formula & space group & functional & result \\
\hline
MgCu₁₂Y₂O₁₆ & Fm-3, no. 202 & r2SCAN+U & volume of the unit cell 1338 Å³; number of atoms in the cell 124 \\
SrRuO4 & I41/a & r²SCAN & cell volume V 349.9 Å³; number of atoms in the cell 24 \\
V6O13 & C2/m & r²SCAN & volume of the conventional unit cell (Z = 2) 431.7 Å³; volume per atom 11.36 Å³ \\
BAl₇N₈ & P3m1, no. 156 & GGA-PBE & unit cell volume (Z = 1) 161.5 Å³ \\
B2 MgAg & Pm-3m & optB86b-vdW & conventional cell volume 36.02 Å³; number of formula units Z 1 \\
Cd₆Zn₂S₇Se & P3m1, no. 156 & GGA-PBEsol & unit cell volume 380.5 Å³; number of formula units Z 1 \\
PbAgCsF₆ & P312, no. 149 & r²SCAN & unit cell volume 202.8 Å³; number of formula units Z 1 \\
K₃OBr & P6₃/mmc, no. 194 & vdW-DF-cx & cell volume V 293.0 Å³; number of formula units Z 2; volume per atom 29.30 Å³ \\
TaAlCs₂O₅ & P4/nmm, no. 129 & r²SCAN & volume of the conventional unit cell (Z = 2) 315.4 Å³ \\
GaBNP & P3m1, no. 156 & r2SCAN-L & unit cell volume 97.39 Å³; number of formula units Z 2 \\
Sc₇GaN₈ & R-3m, no. 166 & SevenNet-0 (machine-learned potential) & volume of the conventional unit cell (hexagonal axes) 538.2 Å³; number of formula units Z 3 \\
CuBaSF & P4/nmm, no. 129 & LDA & cell volume 142.3 Å³; number of formula units Z 2 \\
Ru2Ge3 & I4/mmm & r²SCAN & unit-cell volume 145.5 Å³; number of formula units Z 2; volume per atom 14.55 Å³ \\
In₂KCsO₂ & P1, no. 1 & r²SCAN & conventional cell volume 155.7 Å³; number of formula units Z 1 \\
Co₂HfB₂ & I4/mmm, no. 139 & r2SCAN+rVV10 & volume of the conventional unit cell 99.38 Å³; number of formula units Z 2; volume per atom 9.938 Å³ \\
AlInBP₃ & P3m1, no. 156 & HSE & cell volume V (Z = 1) 114.4 Å³; volume per atom 19.07 Å³ \\